According to r2SCAN, NaLiCu₂F₈ (I422) has a conduction-band effective mass of 3.50 m0.
At the r2SCAN with HSE06 band edges level, an aluminum vacancy defect in Al₁₇O₂₁N₃ (P1) (site 1a at 0.0 1.0 0.51) (remark: further charges may be stable) shows an unpaired-electron count n_unp at a net charge of -2 of 1 and an unpaired-electron count n_unp at a net charge of -3 of 0.00.